We ran PET-OMAD-S (machine-learned potential) on Sc3Zn4Si4 (Immm, orthorhombic) and found that its unit-cell volume is 349.6 Å³, its number of formula units Z is 2 and its volume per atom is 15.89 Å³.